2H-MoTe2 by DFT-LDA -> lowest zone-center optical phonon frequency (negative if imaginary) 29.06 cm^-1
Sr3Cr2TiO9 (C2, monoclinic) by r2SCAN+U -> bulk-to-shear modulus ratio 1.55, compressional wave velocity 7.99 km/s, sound velocity vT (shear mode) 4.70 km/s, vm 5.21 km/s, Debye temperature θD 689 K, κL,min 1.9 W/m-K
BiAsS3 (Pnma, orthorhombic) by r2SCAN + SOC (remark: The undoped crystal's own electrons and holes change the coefficient by 10 μV/K or more up to 10¹⁹ per cm³ at 900 K, and the second set's often at heavier doping and lower temperature too. Those values hang on the gap, and on giving electrons and holes the same relaxation time. r2SCAN usually makes a gap too narrow. HSE06 gives these bands a gap of 1.29 eV) -> intrinsic σ/τ at 600 K 0.0015 ×10¹⁸ per Ω m s, intrinsic σ/τ at 900 K 0.049 ×10¹⁸ per Ω m s
ilmenite CdSnO3 (R-3, rhombohedral) by r2SCAN meta-GGA -> CBM Sn(s) fraction 24.9 %
Ag2SnBi (P4/mmm, tetragonal) by r2SCAN meta-GGA -> electric field gradient (EFG) Vzz at silver nuclei -2.32 ×10²¹ V/m², ηQ(Ag) 0.00, electric field gradient (EFG) Vzz at tin nuclei -2.11 ×10²¹ V/m², ηQ(Sn) 0.00, electric field gradient (EFG) Vzz at bismuth nuclei 4.34 ×10²¹ V/m², ηQ(Bi) 0.00
CaMgS2 (R-3m) by r2SCAN meta-GGA -> elastic constant C11 127 GPa, elastic constant C12 40.9 GPa, elastic constant C13 39.6 GPa, elastic constant C33 131 GPa, elastic constant C44 47.5 GPa, elastic constant C14 0.3 GPa
Mg2UO2(PO4)2 (C2/m, monoclinic) by r2SCAN meta-GGA -> average atomic basin volume of magnesium from Bader analysis 4.8 Å^3, average atomic basin volume of uranium from Bader analysis 14.6 Å^3, average atomic basin volume of phosphorus from Bader analysis 2.8 Å^3, average atomic basin volume of oxygen from Bader analysis 16.1 Å^3
SrMn2As2 (P-3m1, trigonal) by r2SCAN meta-GGA -> cohesive energy 3.73 eV/atom
ZnAu5P (P4/mmm, tetragonal) by DFT-LDA -> theoretical E_gap 0.0 eV
KTlGeSeS2 (P-1) by r2SCAN+rVV10 -> effective mass of electrons at an angle of 13° to [111] 0.82 m_e, electron effective mass m* along a direction tilted 26° from the reciprocal axis a* 1.0 m_e, effective mass of electrons at an angle of 8° to [01−1] 2.1 m_e
La12Cu5Bi (Immm) by r2SCAN meta-GGA -> average atomic basin volume of lanthanum from Bader analysis 30.5 Å^3, average atomic basin volume of copper from Bader analysis 25.9 Å^3, average atomic basin volume of bismuth from Bader analysis 47.6 Å^3
Pb2CdSnSe4 (R-3m) by BEEF-vdW -> me* 0.14 m_e